Simulation summary

At the r2SCAN level, InGa₂AsTe₃ [Cm, monoclinic] shows a volume of the unit cell (14 atoms) of 429.4 Å³. According to N12, VFe₅ [Cmmm, orthorhombic] (remark: doubtful) has a unit-cell volume of 132.9 Å³ and a number of atoms in the cell of 12. According to r2SCAN, WO3 [P21/c] has a cell volume V of 212.5 Å³ and a number of formula units Z of 4. At the PBE level, SrCu2Si2 [I4/mmm] shows a unit cell volume of 175.5 Å³ and a number of formula units Z of 2. According to r²SCAN+U, Ag3PuBr7 [Cm] has a cell volume V of 761.9 Å³ and a number of formula units Z of 2. According to r²SCAN+U+rVV10, NpVI₆ [P3̄1m, trigonal] has a unit cell volume of 321.3 Å³ and a number of formula units Z of 1. At the r2SCAN level, PdPt₉Zn₂ [P4/mmm, tetragonal] shows a unit-cell volume of 178.7 Å³ and a number of formula units Z of 1. At the LDA level, LaSF [P6̄m2, hexagonal] shows a volume of the unit cell (Z = 1) of 56.24 Å³.